Calculated properties

| Formula | Symmetry | System | Method | Remark | Result |
|---|---|---|---|---|---|
| monoclinic GeAs | C2/m | holes | r2SCAN + spin-orbit coupling | The undoped crystal's own electrons and holes change the coefficient by 10 μV/K or more up to 10¹⁹ per cm³ at 900 K, and the second set's often at heavier doping and lower temperature too. Those values hang on the gap, and on giving electrons and holes the same relaxation time. r2SCAN usually makes a gap too narrow. HSE06 gives these bands a gap of 0.93 eV | Seebeck coefficient at 900 K and a carrier concentration of 1e+18 cm⁻³ 109 μV K⁻¹; Seebeck coefficient at 900 K and a carrier concentration of 1e+19 cm⁻³ 376 μV K⁻¹; Seebeck coefficient at 900 K and a carrier concentration of 1e+20 cm⁻³ 205 μV K⁻¹; Seebeck coefficient at 900 K and a carrier concentration of 1e+21 cm⁻³ 60 μV K⁻¹ |
| Cs3SiTe3(110) surface | C2/m | - | r2SCAN | may be polar | surface formation energy 0.24 J m-2 |
| Zn2HfO4 | C2/m | - | r2SCAN | - | aa component of the lattice thermal conductivity tensor at 300 K (BTE with r2SCAN force constants) 8.44 W/m·K; b-axis lattice thermal conductivity at 300 K from the Boltzmann transport equation with r2SCAN 16.76 W/m·K; c-axis κ_lat at 300 K from first-principles Boltzmann transport (r²SCAN) 12.33 W/m·K; thermal-conductivity-weighted median phonon mean free path at 300 K from r2SCAN BTE calculations 74.1 nm; average lattice thermal conductivity κL at 300 K without isotope scattering (Boltzmann transport equation, r2SCAN) 12.54 W/m·K; fractional four-phonon contribution to the inverse lifetime of heat-carrying phonons at 300 K from Boltzmann transport theory at the r2SCAN level 7.7 % |
| Pb2Hg4O(NO3)6 | Fd-3m | - | r2SCAN | without LO-TO splitting | highest-frequency Γ mode without LO–TO splitting 1421 cm⁻¹ |
| C13H14ClN5 | P-1 | - | r2SCAN+rVV10 | - | C44 10.2 GPa; C55 6.6 GPa; C66 4.1 GPa; C14 -0.8 GPa; C15 -4.6 GPa; C16 0.9 GPa |
| P4/nmm CaHCl(001) with a Fm-3m Au(111) overlayer | - | - | r2SCAN+rVV10 | - | minimum atom–atom distance between film and substrate 3.11 Å; interface dipole barrier 0.722 eV |
| AcMg2Ag | Cmcm | - | r2SCAN | - | plasma energy 3.66 eV; root-mean-square Fermi velocity 4.91 ×10⁵ m/s; product of electrical resistivity ρ and carrier mean free path λ 19.5 ×10⁻¹⁶ Ω m²; minimum plasma energy ħω_p 3.21 eV; largest principal plasma frequency 4.34 eV; resistivity–mean free path product along the best axis 14.6 ×10⁻¹⁶ Ω m² |
| Sn2O | P4_2/mnm | - | PBEsol | - | DOS within ~0.2 eV of EF 0.414 states/eV per atom |